## Pa3Zr2N5 [R-3m]
r²SCAN results
volume: 14 Å³/atom